## CoScTe (F-43m), compare: mixture
RPBE results
GGA-RPBE energy gap: 0.87 eV